Simulation summary

Calculations on monolayer α-In2Se3 (tetrahedral In down) on Ru(10-10) with r2SCAN+rVV10 (remark: the sheet didn't stay whole) yield a unrelaxed work of separation of 4.184 J/m², a spacing of 1.802 Å, a work function of the contact of 4.845 eV and a change of vacuum level on adding the sheet of 0.461 eV.